DFT results

Crystal & Symmetry & Case & Functional & Remark & Result \\
\hline
monoclinic TaRhCa$_2$O$_6$ & P2$_1$/c, monoclinic & n-type conduction & HSE06+SOC & - & Seebeck coefficient S at T = 900 K and doping concentration 1e+18 cm⁻³ -745 μV/K; Seebeck coefficient S at T = 900 K and doping concentration 1e+19 cm⁻³ -547 μV/K; Seebeck coefficient S at T = 900 K and doping concentration 1e+20 cm⁻³ -349 μV/K; Seebeck coefficient S at T = 900 K and doping concentration 1e+21 cm⁻³ -158 μV/K \\
tetragonal Pt$_2$ZrMgSb$_2$ & I$\bar{4}$2d, tetragonal & n-type conduction & r2SCAN+SOC & The undoped crystal's own electrons and holes change the coefficient by 10 μV/K or more up to 10¹⁸ per cm³ at 600 K and up to 10¹⁹ at 900 K, and the second set's often at heavier doping and lower temperature too. Those values, of which some even have their sign reversed, hang on the gap, and on giving electrons and holes the same relaxation time. HSE06 gives these bands a gap of 0.46 eV & Seebeck coefficient S at T = 900 K and doping concentration 1e+18 cm⁻³ 23 μV/K; Seebeck coefficient S at T = 900 K and doping concentration 1e+19 cm⁻³ -135 μV/K; Seebeck coefficient S at T = 900 K and doping concentration 1e+20 cm⁻³ -188 μV/K; Seebeck coefficient S at T = 900 K and doping concentration 1e+21 cm⁻³ -136 μV/K \\
Rb3CuO2 & P21/c & holes & r2SCAN+SOC & The undoped crystal's own electrons and holes change the coefficient by 10 μV/K or more up to 10¹⁸ per cm³ at 900 K, and the second set's often at heavier doping and lower temperature too. Those values hang on the gap, and on giving electrons and holes the same relaxation time. r2SCAN usually makes a gap too narrow. HSE06 gives these bands a gap of 3.05 eV; The holes are so heavy that they may hop rather than move in bands, which the calculation assumes & Seebeck coefficient S at T = 900 K and doping concentration 1e+18 cm⁻³ 865 μV/K; Seebeck coefficient S at T = 900 K and doping concentration 1e+19 cm⁻³ 679 μV/K; Seebeck coefficient S at T = 900 K and doping concentration 1e+20 cm⁻³ 481 μV/K; Seebeck coefficient S at T = 900 K and doping concentration 1e+21 cm⁻³ 282 μV/K \\
orthorhombic GaSnO$_4$B & Pnma, orthorhombic & n-type conduction & HSE06+SOC & - & Seebeck coefficient S at T = 900 K and doping concentration 1e+18 cm⁻³ -760 μV/K; Seebeck coefficient S at T = 900 K and doping concentration 1e+19 cm⁻³ -561 μV/K; Seebeck coefficient S at T = 900 K and doping concentration 1e+20 cm⁻³ -363 μV/K; Seebeck coefficient S at T = 900 K and doping concentration 1e+21 cm⁻³ -164 μV/K \\
orthorhombic CaSrGe & Pnma, orthorhombic & n-type conduction & HSE06+SOC & - & Seebeck coefficient S at T = 900 K and doping concentration 1e+18 cm⁻³ -466 μV/K; Seebeck coefficient S at T = 900 K and doping concentration 1e+19 cm⁻³ -342 μV/K; Seebeck coefficient S at T = 900 K and doping concentration 1e+20 cm⁻³ -180 μV/K; Seebeck coefficient S at T = 900 K and doping concentration 1e+21 cm⁻³ -100 μV/K \\
Zr2O(AsO4)2 & C2/m & electrons & r2SCAN+SOC & - & Seebeck coefficient S at T = 900 K and doping concentration 1e+18 cm⁻³ -852 μV/K; Seebeck coefficient S at T = 900 K and doping concentration 1e+19 cm⁻³ -654 μV/K; Seebeck coefficient S at T = 900 K and doping concentration 1e+20 cm⁻³ -456 μV/K; Seebeck coefficient S at T = 900 K and doping concentration 1e+21 cm⁻³ -257 μV/K \\
rhombohedral MoLi$_2$O$_4$ & R$\bar{3}$, rhombohedral & n-type conduction & r2SCAN+SOC & The electrons are so heavy that they may hop rather than move in bands, which the calculation assumes & Seebeck coefficient S at T = 900 K and doping concentration 1e+18 cm⁻³ -899 μV/K; Seebeck coefficient S at T = 900 K and doping concentration 1e+19 cm⁻³ -701 μV/K; Seebeck coefficient S at T = 900 K and doping concentration 1e+20 cm⁻³ -502 μV/K; Seebeck coefficient S at T = 900 K and doping concentration 1e+21 cm⁻³ -304 μV/K \\
α-Y$_2$Si$_2$O$_7$ & - & n-type conduction & r2SCAN+SOC & - & Seebeck coefficient S at T = 900 K and doping concentration 1e+18 cm⁻³ -614 μV/K; Seebeck coefficient S at T = 900 K and doping concentration 1e+19 cm⁻³ -417 μV/K; Seebeck coefficient S at T = 900 K and doping concentration 1e+20 cm⁻³ -228 μV/K; Seebeck coefficient S at T = 900 K and doping concentration 1e+21 cm⁻³ -83 μV/K \\
tetragonal Hf$_3$Ba$_4$S$_{10}$ & I4/mmm, tetragonal & n-type conduction & HSE06+SOC & - & Seebeck coefficient S at T = 900 K and doping concentration 1e+18 cm⁻³ -543 μV/K; Seebeck coefficient S at T = 900 K and doping concentration 1e+19 cm⁻³ -345 μV/K; Seebeck coefficient S at T = 900 K and doping concentration 1e+20 cm⁻³ -157 μV/K \\
SnS & Cmc21 & holes & r2SCAN+SOC & - & Seebeck coefficient S at T = 900 K and doping concentration 1e+18 cm⁻³ 628 μV/K; Seebeck coefficient S at T = 900 K and doping concentration 1e+19 cm⁻³ 440 μV/K; Seebeck coefficient S at T = 900 K and doping concentration 1e+20 cm⁻³ 258 μV/K; Seebeck coefficient S at T = 900 K and doping concentration 1e+21 cm⁻³ 132 μV/K \\
monoclinic MgCaSi$_2$O$_6$ & C2/c, monoclinic & n-type conduction & HSE06+SOC & - & Seebeck coefficient S at T = 900 K and doping concentration 1e+18 cm⁻³ -542 μV/K; Seebeck coefficient S at T = 900 K and doping concentration 1e+19 cm⁻³ -345 μV/K; Seebeck coefficient S at T = 900 K and doping concentration 1e+20 cm⁻³ -162 μV/K \\
tetragonal Ga$_5$CuS$_8$ & P$\bar{4}$2m, tetragonal & valence-band holes & HSE06+SOC & - & Seebeck coefficient S at T = 900 K and doping concentration 1e+18 cm⁻³ 776 μV/K; Seebeck coefficient S at T = 900 K and doping concentration 1e+19 cm⁻³ 577 μV/K; Seebeck coefficient S at T = 900 K and doping concentration 1e+20 cm⁻³ 379 μV/K; Seebeck coefficient S at T = 900 K and doping concentration 1e+21 cm⁻³ 180 μV/K \\
monoclinic BaBOF$_3$ & P2$_1$/c, monoclinic & valence-band holes & HSE06+SOC & The holes are so heavy that they may hop rather than move in bands, which the calculation assumes & Seebeck coefficient S at T = 900 K and doping concentration 1e+18 cm⁻³ 831 μV/K; Seebeck coefficient S at T = 900 K and doping concentration 1e+19 cm⁻³ 632 μV/K; Seebeck coefficient S at T = 900 K and doping concentration 1e+20 cm⁻³ 434 μV/K; Seebeck coefficient S at T = 900 K and doping concentration 1e+21 cm⁻³ 237 μV/K \\
monoclinic BeLi$_2$H$_4$ & P2$_1$/c, monoclinic & n-type conduction & HSE06+SOC & - & Seebeck coefficient S at T = 900 K and doping concentration 1e+18 cm⁻³ -608 μV/K; Seebeck coefficient S at T = 900 K and doping concentration 1e+19 cm⁻³ -411 μV/K; Seebeck coefficient S at T = 900 K and doping concentration 1e+20 cm⁻³ -222 μV/K; Seebeck coefficient S at T = 900 K and doping concentration 1e+21 cm⁻³ -78 μV/K \\
tetragonal SnIn$_2$ZnP$_4$ & I$\bar{4}$2m, tetragonal & valence-band holes & r2SCAN+SOC & - & Seebeck coefficient S at T = 900 K and doping concentration 1e+18 cm⁻³ 678 μV/K; Seebeck coefficient S at T = 900 K and doping concentration 1e+19 cm⁻³ 487 μV/K; Seebeck coefficient S at T = 900 K and doping concentration 1e+20 cm⁻³ 293 μV/K; Seebeck coefficient S at T = 900 K and doping concentration 1e+21 cm⁻³ 121 μV/K \\
orthorhombic CeBaO$_3$ & Imma, orthorhombic & valence-band holes & r2SCAN+SOC & - & Seebeck coefficient S at T = 900 K and doping concentration 1e+18 cm⁻³ 783 μV/K; Seebeck coefficient S at T = 900 K and doping concentration 1e+19 cm⁻³ 585 μV/K; Seebeck coefficient S at T = 900 K and doping concentration 1e+20 cm⁻³ 390 μV/K; Seebeck coefficient S at T = 900 K and doping concentration 1e+21 cm⁻³ 214 μV/K \\
monoclinic BiLuO$_4$ & P2/c, monoclinic & n-type conduction & HSE06+SOC & - & Seebeck coefficient S at T = 900 K and doping concentration 1e+18 cm⁻³ -510 μV/K; Seebeck coefficient S at T = 900 K and doping concentration 1e+19 cm⁻³ -314 μV/K; Seebeck coefficient S at T = 900 K and doping concentration 1e+20 cm⁻³ -139 μV/K \\
tetragonal CoScC$_2$ & P4/nmm, tetragonal & valence-band holes & r2SCAN+SOC & The undoped crystal's own electrons and holes change the coefficient by 10 μV/K or more up to 10²⁰ per cm³ at 300 K, up to 10²¹ at 600 K and up to 10²¹ at 900 K, and the second set's often at heavier doping and lower temperature too. Those values, of which some even have their sign reversed, hang on the overlap, and on giving electrons and holes the same relaxation time. r2SCAN can close a real gap & Seebeck coefficient S at T = 900 K and doping concentration 1e+18 cm⁻³ -14 μV/K; Seebeck coefficient S at T = 900 K and doping concentration 1e+19 cm⁻³ -14 μV/K; Seebeck coefficient S at T = 900 K and doping concentration 1e+20 cm⁻³ -13 μV/K; Seebeck coefficient S at T = 900 K and doping concentration 1e+21 cm⁻³ -4 μV/K \\
monoclinic W$_3$Ca$_2$O$_8$ & Cm, monoclinic & n-type conduction & r2SCAN+U+SOC & - & Seebeck coefficient S at T = 900 K and doping concentration 1e+18 cm⁻³ -811 μV/K; Seebeck coefficient S at T = 900 K and doping concentration 1e+19 cm⁻³ -615 μV/K; Seebeck coefficient S at T = 900 K and doping concentration 1e+20 cm⁻³ -416 μV/K; Seebeck coefficient S at T = 900 K and doping concentration 1e+21 cm⁻³ -213 μV/K \\
tetragonal Sr$_2$Sb & I4/mmm, tetragonal & valence-band holes & HSE06+SOC & - & Seebeck coefficient S at T = 900 K and doping concentration 1e+18 cm⁻³ -22 μV/K; Seebeck coefficient S at T = 900 K and doping concentration 1e+19 cm⁻³ -21 μV/K; Seebeck coefficient S at T = 900 K and doping concentration 1e+20 cm⁻³ -12 μV/K; Seebeck coefficient S at T = 900 K and doping concentration 1e+21 cm⁻³ 34 μV/K \\
delafossite CuScO2 & R-3m & electrons & r2SCAN+SOC & - & Seebeck coefficient S at T = 900 K and doping concentration 1e+18 cm⁻³ -748 μV/K; Seebeck coefficient S at T = 900 K and doping concentration 1e+19 cm⁻³ -550 μV/K; Seebeck coefficient S at T = 900 K and doping concentration 1e+20 cm⁻³ -354 μV/K; Seebeck coefficient S at T = 900 K and doping concentration 1e+21 cm⁻³ -175 μV/K \\
Sr3Lu4O9 & R3 & electrons & r2SCAN+SOC & - & Seebeck coefficient S at T = 900 K and doping concentration 1e+18 cm⁻³ -529 μV/K; Seebeck coefficient S at T = 900 K and doping concentration 1e+19 cm⁻³ -332 μV/K; Seebeck coefficient S at T = 900 K and doping concentration 1e+20 cm⁻³ -152 μV/K \\
triclinic AlInCu$_2$Se$_3$S & P1, triclinic & n-type conduction & HSE06+SOC & - & Seebeck coefficient S at T = 900 K and doping concentration 1e+18 cm⁻³ -407 μV/K; Seebeck coefficient S at T = 900 K and doping concentration 1e+19 cm⁻³ -218 μV/K; Seebeck coefficient S at T = 900 K and doping concentration 1e+20 cm⁻³ -81 μV/K \\
hexagonal Bi$_2$Si$_3$O$_9$ & P6$_3$/m, hexagonal & n-type conduction & r2SCAN+SOC & - & Seebeck coefficient S at T = 900 K and doping concentration 1e+18 cm⁻³ -703 μV/K; Seebeck coefficient S at T = 900 K and doping concentration 1e+19 cm⁻³ -505 μV/K; Seebeck coefficient S at T = 900 K and doping concentration 1e+20 cm⁻³ -309 μV/K; Seebeck coefficient S at T = 900 K and doping concentration 1e+21 cm⁻³ -125 μV/K \\